When rhombohedral intermetallic Ta$_2$Nb$_3$Ni (space group No. 166) is calculated with PBEsol+DMFT, the Sommerfeld coefficient γ is 20.268 mJ/(mol K²).

When hexagonal intermetallic LaMn$_2$Al$_9$ (space group No. 191) is calculated with DFT-r2SCAN, the energy above the convex hull is 79 meV atom⁻¹, the energy of cohesion is 3.79 eV/atom, the Fermi-level density of states is 0.33 per eV per atom, the unrenormalised electronic heat capacity coefficient is 9.2 mJ/(mol K²) and the theoretical density is 3.81 g/cm³.

When tetragonal strontium manganese gallium phosphide SrMnGaP (space group No. 129) is calculated with r²SCAN+rVV10, the energy above the convex hull is 124 meV atom⁻¹, the energy of cohesion is 3.72 eV/atom, the Fermi-level density of states is 0.43 per eV per atom, the unrenormalised electronic heat capacity coefficient is 4.08 mJ/(mol K²) and the theoretical density is 4.58 g/cm³.

When Nb2FePtSn2 (space group I-42d) is calculated with DFT-r2SCAN, the entropy of lattice vibrations at 50 K is 15.0 J/(mol K), the entropy of lattice vibrations at 100 K is 57.6 J/(mol K), the entropy of lattice vibrations at 200 K is 135.6 J/(mol K), the entropy of lattice vibrations at 298 K is 189.6 J/(mol K), the entropy of lattice vibrations at 600 K is 290.4 J/(mol K) and the entropy of lattice vibrations at 1000 K is 366.0 J/(mol K).